Calculated properties

RuF2Cl2 [No. 65] (on the lattice of RuF2Br2) was studied in rVV10, where its shear modulus (Hill average) equals 8.66 GPa, its Young's modulus (Hill average) equals 19.97 GPa, its largest spin moment on one atom equals 1.213 μB and its Poisson's ratio (Hill average) equals 0.153. Na2Au2Ba2Te3Se [P1] was studied in PET-OMat-S (machine-learned potential), where its shear modulus (Hill average) equals 8.02 GPa, its Young's modulus (Hill average) equals 21.54 GPa, its highest zone-centre vibration of the computed cell equals 211.8 cm⁻¹, its energy of mixing from NaAuBaSe2 and NaAuBaTe2 in the P2/c structure equals 3.860 meV/atom, its Poisson's ratio (Hill average) equals 0.343 and its longitudinal speed of sound in a polycrystal equals 2.465 km/s. Ba4GeTeIBr [P2/m] was studied in DFT (PBEsol), where its shear modulus (Hill average) equals 13.09 GPa, its Young's modulus (Hill average) equals 32.86 GPa, its energy of mixing from Ba4GeTeI2 and Ba4GeTeBr2 in the P2/m structure equals -6.809 meV/atom, its Poisson's ratio (Hill average) equals 0.255, its longitudinal speed of sound in a polycrystal equals 2.848 km/s and its transverse speed of sound in a polycrystal equals 1.633 km/s. Pt2PdFe [No. 123] was studied in EAM (force field), where its shear modulus (Hill average) equals 73.90 GPa, its Young's modulus (Hill average) equals 202.5 GPa, its elastic constant C11 equals 319.7 GPa, its elastic constant C12 equals 226.2 GPa, its elastic constant C13 equals 230.0 GPa and its elastic constant C33 equals 330.9 GPa. Ni2TaHf3 [No. 42] was studied in SevenNet-0 (machine-learned potential), where its shear modulus (Hill average) equals 26.16 GPa, its Young's modulus (Hill average) equals 74.23 GPa, its Poisson's ratio (Hill average) equals 0.419, its longitudinal speed of sound in a polycrystal equals 3.744 km/s, its transverse speed of sound in a polycrystal equals 1.400 km/s and its elastic Debye temperature equals 182.9 K. ZnLaCaSbO6 [No. 8] was studied in DFT (r2SCAN), where its shear modulus (Hill average) equals 54.40 GPa, its Young's modulus (Hill average) equals 145.7 GPa, its Poisson's ratio (Hill average) equals 0.339, its longitudinal speed of sound in a polycrystal equals 6.019 km/s and its transverse speed of sound in a polycrystal equals 2.971 km/s. Within MACE-MPA-0 (machine-learned potential), GaCo2LiO4 [No. 121] (remark: not the ground state) is found to have a shear modulus (Hill average) of 45.33 GPa, a Young's modulus (Hill average) of 119.2 GPa, an elastic constant C11 of 129.8 GPa, an elastic constant C12 of 86.37 GPa, an elastic constant C13 of 96.13 GPa and an elastic constant C33 of 158.1 GPa. V3Cr3Pd2 [R32] was studied in SevenNet-0 (machine-learned potential), where its shear modulus (Hill average) equals 31.94 GPa, its Young's modulus (Hill average) equals 91.11 GPa, its highest zone-centre vibration of the computed cell equals 236.1 cm⁻¹, its energy of mixing from V3Pd and Cr3Pd in the Pm-3n structure equals -64.85 meV/atom, its Poisson's ratio (Hill average) equals 0.426 and its longitudinal speed of sound in a polycrystal equals 5.521 km/s. Within MACE-MPA-0 (machine-learned potential), CdBa2O3 [No. 62] is found to have a shear modulus (Hill average) of 30.14 GPa, a Young's modulus (Hill average) of 79.13 GPa, a Poisson's ratio (Hill average) of 0.313, a longitudinal speed of sound in a polycrystal of 4.178 km/s, a transverse speed of sound in a polycrystal of 2.181 km/s and an elastic Debye temperature of 272.2 K. In2CuAsSe2 [No. 119] was studied in MACE-MPA-0 (machine-learned potential), where its shear modulus (Hill average) equals 19.55 GPa, its Young's modulus (Hill average) equals 51.99 GPa, its elastic constant C11 equals 81.24 GPa, its elastic constant C12 equals 27.18 GPa, its elastic constant C13 equals 43.12 GPa and its elastic constant C33 equals 67.84 GPa. Within MACE-MPA-0 (machine-learned potential), Cu3Ir2Mo3 [No. 155] is found to have a shear modulus (Hill average) of 71.47 GPa, a Young's modulus (Hill average) of 194.9 GPa, an elastic constant C11 of 335.6 GPa, an elastic constant C12 of 193.5 GPa, an elastic constant C13 of 195.5 GPa and an elastic constant C33 of 302.9 GPa. Within EAM (force field), Pd4Fe3 [No. 146] is found to have a shear modulus (Hill average) of 50.83 GPa, a Young's modulus (Hill average) of 139.7 GPa, an elastic constant C11 of 276.3 GPa, an elastic constant C12 of 148.7 GPa, an elastic constant C13 of 128.4 GPa and an elastic constant C33 of 294.2 GPa. Hf5Ir4Pd [P4/mmm] was studied in PET-MAD-S 1.6 (machine-learned potential), where its shear modulus (Hill average) equals 46.11 GPa, its Young's modulus (Hill average) equals 127.5 GPa, its elastic constant C11 equals 220.7 GPa, its elastic constant C12 equals 152.7 GPa, its elastic constant C13 equals 154.6 GPa and its elastic constant C33 equals 276.4 GPa. Cu2ScLa [No. 123] was studied in PET-OMat-S (machine-learned potential), where its shear modulus (Hill average) equals 23.17 GPa, its Young's modulus (Hill average) equals 62.18 GPa, its elastic constant C11 equals 80.09 GPa, its elastic constant C12 equals 52.82 GPa, its elastic constant C13 equals 55.05 GPa and its elastic constant C33 equals 113.2 GPa. palladinite (palladium oxide) was studied in DFT (PBEsol), where its shear modulus (Hill average) equals 34.47 GPa, its Young's modulus (Hill average) equals 97.26 GPa, its elastic constant C11 equals 234.6 GPa, its elastic constant C12 equals 109.8 GPa, its elastic constant C13 equals 171.9 GPa and its elastic constant C33 equals 344.9 GPa. orthorhombic indium monosulfide was studied in DFT (PBEsol), where its shear modulus (Hill average) equals 20.04 GPa, its Young's modulus (Hill average) equals 50.09 GPa, its Poisson's ratio (Hill average) equals 0.250, its longitudinal speed of sound in a polycrystal equals 3.372 km/s and its transverse speed of sound in a polycrystal equals 1.947 km/s. Within PET-OMat-S (machine-learned potential), BiHfAl [No. 129] is found to have a shear modulus (Hill average) of 24.53 GPa, a Young's modulus (Hill average) of 65.67 GPa, an elastic constant C11 of 88.88 GPa, an elastic constant C12 of 60.83 GPa, an elastic constant C13 of 52.75 GPa and an elastic constant C33 of 98.66 GPa. SrAl2SiSn [No. 156] was studied in PET-OMAD-S (machine-learned potential), where its shear modulus (Hill average) equals 15.00 GPa, its Young's modulus (Hill average) equals 40.72 GPa, its elastic constant C11 equals 80.47 GPa, its elastic constant C12 equals 36.06 GPa, its elastic constant C13 equals 32.38 GPa and its elastic constant C33 equals 66.76 GPa. Within MACE-MPA-0 (machine-learned potential), TaVCu6Zn4 [I4/mmm] is found to have a shear modulus (Hill average) of 41.39 GPa, a Young's modulus (Hill average) of 111.3 GPa, a highest zone-centre vibration of the computed cell of 208.5 cm⁻¹, an energy of mixing from TaCu3Zn2 and VCu3Zn2 in the P4/mmm structure of -2.852 meV/atom, a Poisson's ratio (Hill average) of 0.345 and a longitudinal speed of sound in a polycrystal of 4.377 km/s. Within PET-OMat-S (machine-learned potential), Zn2Ag3Nb [No. 123] is found to have a shear modulus (Hill average) of 31.76 GPa, a Young's modulus (Hill average) of 86.52 GPa, an elastic constant C11 of 167.3 GPa, an elastic constant C12 of 69.36 GPa, an elastic constant C13 of 89.29 GPa and an elastic constant C33 of 117.6 GPa. Within PET-OMAD-S (machine-learned potential), CuSr2O2Cl [No. 166] is found to have a shear modulus (Hill average) of 21.05 GPa, a Young's modulus (Hill average) of 55.90 GPa, an elastic constant C11 of 88.96 GPa, an elastic constant C12 of 42.89 GPa, an elastic constant C13 of 35.46 GPa and an elastic constant C33 of 82.23 GPa. Within DFT (r2SCAN), Ga4B3N7 [No. 160] is found to have a shear modulus (Hill average) of 91.88 GPa, a Young's modulus (Hill average) of 244.5 GPa, an elastic constant C11 of 320.2 GPa, an elastic constant C12 of 232.9 GPa and an elastic constant C13 of 110.9 GPa. Within DFT (PBEsol), Li4Cs2PSb [No. 25] is found to have a shear modulus (Hill average) of 10.87 GPa, a Young's modulus (Hill average) of 27.35 GPa, a Poisson's ratio (Hill average) of 0.258, a longitudinal speed of sound in a polycrystal of 3.156 km/s and a transverse speed of sound in a polycrystal of 1.802 km/s. Within SevenNet-l3i5 (machine-learned potential), Cu5Ni2 [No. 15] is found to have a shear modulus (Hill average) of 52.02 GPa, a Young's modulus (Hill average) of 141.1 GPa, a Poisson's ratio (Hill average) of 0.356, a longitudinal speed of sound in a polycrystal of 5.079 km/s, a transverse speed of sound in a polycrystal of 2.402 km/s and an elastic Debye temperature of 357.1 K.